Calculated properties

HSE run on alpha-CaH₂, Ca-site In finished: ε(+/-) − Ev = 2.47 eV, Ec − ε(+/-) = 1.58 eV
r2SCAN+rVV10 run on C6H12CuN6O10 in P-1 finished: effective density of states in the valence band at 300 K = 1.1e+21 per cm³, energy separation to the next valence band of the same spin = 0.50 eV, energy spacing ΔE between the α- and β-spin valence-band tops = 0.32 eV
r²SCAN run on alpha-RhBi₂ finished: imaginary part of the interband dielectric function at 3 eV = 23, imaginary part of the interband dielectric function at 5 eV = 7.1
HSE run on Mg6FeVO8 in Cmmm finished: maximum magnitude of the atomic-sphere moment μ(Fe) = 3.44 Bohr magnetons, maximum magnitude of the atomic-sphere moment μ(V) = 2.20 Bohr magnetons
r²SCAN run on Sr2RhIrIn4 in Amm2 finished: abs. cross section per particle volume (small sphere in water, 400–700 nm) = 22 μm²/μm³, abs. cross section per particle volume (small sphere in water, 700–1350 nm) = 6.2 μm²/μm³
r2SCAN+rVV10 run on Rb₃Ac₂NpS₆ (rubidium actinium neptunium sulfide) in C2/m finished: electron effective mass m* = 0.63 m_0
HSE run on Bi₂WO₆ (bismuth tungsten oxide) in Aea2 finished: theoretical direct gap Eg^dir = 3.32 eV
r2SCAN+U run on K₂GaNp₃O₁₂ (potassium gallium neptunium oxide) in P1̄ finished: ΔE_hull = 91 meV atom⁻¹, ρ_calc = 5.60 g/cm^3
r²SCAN run on FeNi₄Ir₂ intermetallic in C2/m finished: theoretical energy gap = 0.0 eV
r²SCAN run on Hf₂Pd₉Pt intermetallic in P4/mmm finished: DOS(EF) (with SOC) = 0.54 per eV per atom
G0W0 from r2SCAN (with r2SCAN's spin-orbit coupling added) run on Na₂ZnGeSe₄ in I4̄ finished: theoretical lowest direct G₀W₀ quasiparticle gap including SOC = 3.21 eV, lowest direct bandgap relative to the fundamental bandgap (one-shot GW with spin-orbit interaction) = 0.00 eV
r²SCAN run on Ti2Co3In in P4/mmm finished: ωp = 3.12 eV, √⟨v_F²⟩ = 4.09 ×10⁵ m/s, ρ0 × λ = 24.1 ×10⁻¹⁶ Ω m², plasma frequency along the direction where it is lowest = 1.37 eV, largest principal plasma frequency = 3.70 eV, ρλ product along the best axis = 17.4 ×10⁻¹⁶ Ω m²
HSE run on DyOF in R-3m, electrons finished: S (900 K, doping 1e+18 cm⁻³) = -752 μV/K, S (900 K, doping 1e+19 cm⁻³) = -554 μV/K, S (900 K, doping 1e+20 cm⁻³) = -355 μV/K, S (900 K, doping 1e+21 cm⁻³) = -159 μV/K
r2SCAN+rVV10 run on InC₂ (indium carbide) in P2₁/c finished: magnetic moment per atom = 0.0 μB/atom
LDA run on Cd3Mg3S2Te4 in Pm (remark: doubtful: it includes the strain energy of another functional's geometry) finished: ΔHf = -0.7 eV atom⁻¹
HSE run on SiO₂ in Cc, +1.5% biaxial (001) strain at constant perpendicular cell length finished: avg. NN distance rNN = 1.606 Å, shortest O nearest-neighbour distance = 1.602 Å, maximum distance from O to its first-shell neighbors = 1.610 Å
r²SCAN run on YAu₃Al₇ intermetallic in R3̄c finished: Y 4d contribution to N(EF) in states per eV per Y atom = 0.28, Au 5d contribution to N(EF) in states per eV per Au atom = 0.035, Al 3p contribution to N(EF) in states per eV per Al atom = 0.16
r2SCAN+rVV10 run on KAgSe in P4/nmm, (100) surface, ending in half a plane of KAgSe over KAgSe finished: out-of-plane displacement of outer potassium atoms (positive away from the slab centre) = 0.14 Å, out-of-plane displacement of outer silver atoms (positive away from the slab centre) = -0.77 Å, out-of-plane displacement of outer selenium atoms (positive away from the slab centre) = -0.06 Å
r²SCAN run on benitoite-type BaSnSi₃O₉ finished: powder d_eff = 0.41 pm/V, max. d_SHG (all polarizations parallel) = 0.60 pm/V, Miller's delta = 0.077 pm/V
r²SCAN run on AgS₂ (silver sulfide) in Cc finished: elastic modulus c11 = 56.0 GPa, elastic modulus c12 = 32.8 GPa, elastic modulus c13 = 19.7 GPa, elastic modulus c22 = 66.2 GPa, elastic modulus c23 = 26.5 GPa, elastic modulus c33 = 38.7 GPa
r2SCAN+rVV10 run on WPdNi₂ intermetallic in I4̄m2 finished: ΔHf = 0.0 eV atom⁻¹
r²SCAN run on ordered BaIn₂.₅Al₁.₅ in P4̄m2 finished: In–Al nearest-neighbor distance = 2.74 Å, NN Al–Al separation = 2.81 Å, NN In–In separation = 2.97 Å, Ba–In nearest-neighbor distance = 3.68 Å
r²SCAN run on Sr₃Ga₂O₆ (strontium gallium oxide) in I4/mmm, neutral missing Ga atom (remark: unsure) finished: vacancy-induced change in total magnetic moment = 0.00 Bohr magnetons
HSE06 with spin–orbit coupling run on Ag2HgGeTe2S2 in C2 finished: undoped Seebeck coefficient at 600 K in the density-of-states scattering model = -634 μV/K, undoped Seebeck coefficient at 900 K in the density-of-states scattering model = -420 μV/K